With r²SCAN, we obtain for Sr3MgPdO6 [R-3c] (at 300 K) a phonon thermal conductivity of 5.3 W m-1 K-1, a phonon thermal conductivity of the isotopically pure crystal of 5.4 W m-1 K-1, a lattice thermal conductivity κL for 100 nm grains of 3.9 W m-1 K-1, a lattice thermal diffusivity αL of 2.1 mm²/s, a constant-volume heat capacity of 2.52 MJ/(m³ K) and an anharmonic linewidth/frequency (heat-capacity-weighted, %) of 1.9.
With r²SCAN, we obtain for Cr2NiB2 [Immm] (at 600 K) a phonon thermal conductivity of 14 W m-1 K-1, a phonon thermal conductivity of the isotopically pure crystal of 14 W m-1 K-1, a lattice thermal conductivity κL for 100 nm grains of 10 W m-1 K-1, a lattice thermal diffusivity αL of 3.3 mm²/s, a constant-volume heat capacity of 4.19 MJ/(m³ K) and an anharmonic linewidth/frequency (heat-capacity-weighted, %) of 1.6.
With r2SCAN+rVV10, we obtain for A7 elemental phosphorus (evaluated at temperature T = 600 K) (remark: metallic, and in good metals electrons carry most of the heat; by r2SCAN, their part is 19 W/(m K) at 300 K; the lattice part leaves out scattering by electrons, so may be too high) a phonon thermal conductivity of 11 W m-1 K-1, a phonon thermal conductivity of the isotopically pure crystal of 11 W m-1 K-1, a lattice thermal conductivity κL for 100 nm grains of 9.7 W m-1 K-1, a lattice thermal diffusivity αL of 4.5 mm²/s, a constant-volume heat capacity of 2.53 MJ/(m³ K) and an anharmonic linewidth/frequency (heat-capacity-weighted, %) of 1.9.
With r2SCAN+rVV10, we obtain for ordered Ba0.5Sr0.5As [P-62m] (evaluated at temperature T = 300 K) a lattice thermal conductivity (κl) along [100] of 1.9 W m-1 K-1, a phonon thermal conductivity along b of 1.9 W m-1 K-1 and a lattice part of the thermal conductivity along c of 1.6 W m-1 K-1.
With r²SCAN, we obtain for BaLa2Te5O14 [C2/c] (evaluated at temperature T = 300 K) a lattice thermal conductivity (κl) along [100] of 0.86 W m-1 K-1, a phonon thermal conductivity along b of 0.91 W m-1 K-1 and a lattice part of the thermal conductivity along c of 1.2 W m-1 K-1.
With r²SCAN, we obtain for barium selenite [P2_1/m] (evaluated at temperature T = 300 K) a phonon thermal conductivity of 2.1 W m-1 K-1, a phonon thermal conductivity of the isotopically pure crystal of 2.1 W m-1 K-1, a lattice thermal conductivity κL for 100 nm grains of 1.6 W m-1 K-1, a lattice thermal diffusivity αL of 1.1 mm²/s, a constant-volume heat capacity of 1.90 MJ/(m³ K) and an anharmonic linewidth/frequency (heat-capacity-weighted, %) of 3.8.
Calculations on antifluorite rubidium(I) oxide (evaluated at temperature T = 300 K) with r2SCAN+rVV10 yield a phonon thermal conductivity of 3.2 W m-1 K-1, a phonon thermal conductivity of the isotopically pure crystal of 3.2 W m-1 K-1, a lattice thermal conductivity κL for 100 nm grains of 2.8 W m-1 K-1, a lattice thermal diffusivity αL of 2.0 mm²/s, a constant-volume heat capacity of 1.59 MJ/(m³ K) and an anharmonic linewidth/frequency (heat-capacity-weighted, %) of 7.1.
Calculations on CuAu-ordered GaAs0.5P0.5 [P-4m2] (evaluated at temperature T = 600 K) with r²SCAN yield a phonon thermal conductivity of 20 W m-1 K-1, a phonon thermal conductivity of the isotopically pure crystal of 20 W m-1 K-1, a lattice thermal conductivity κL for 100 nm grains of 8.8 W m-1 K-1, a lattice thermal diffusivity αL of 11 mm²/s, a constant-volume heat capacity of 1.88 MJ/(m³ K) and an anharmonic linewidth/frequency (heat-capacity-weighted, %) of 1.3.
With r²SCAN, we obtain for LaSiP3 [P2_1/c] (evaluated at temperature T = 600 K) a lattice thermal conductivity (κl) along [100] of 2.4 W m-1 K-1, a phonon thermal conductivity along b of 1.7 W m-1 K-1 and a lattice part of the thermal conductivity along c of 2.1 W m-1 K-1.